Within DFT (r2SCAN), scandium germanide (ScGe) [#71] is found to have an energy above hull of 112 meV/atom, a cohesive energy of 4.74 eV/atom, a states at Fermi level of 0.55 per eV per atom, an unenhanced Sommerfeld coefficient of 2.60 mJ/(mol K²) and a density of 5.06 g/cm³.
Within DFT (r2SCAN), PtAl in which zinc replaces 1 of 12 platinum atoms is found to have a volume change on forming from the elements of -6.21 %, a heat of formation of -1.034 eV/atom and an energy above competing phases of 0.029 eV/atom.
thallium copper bromide (Tl2Cu3Br8) [#12] was studied in r²SCAN+rVV10, where its energy above hull equals 92 meV/atom, its cohesive energy equals 2.72 eV/atom, its states at Fermi level equals 0.39 per eV per atom, its unenhanced Sommerfeld coefficient equals 11.8 mJ/(mol K²), its density equals 5.48 g/cm³ and its formation energy with spin-orbit coupling equals -0.469 eV/atom.
intermetallic YFe2Co [#166] was studied in DFT (r2SCAN), where its energy above hull equals 56 meV/atom, its cohesive energy equals 4.61 eV/atom, its states at Fermi level equals 0.46 per eV per atom, its unenhanced Sommerfeld coefficient equals 4.36 mJ/(mol K²) and its density equals 6.96 g/cm³.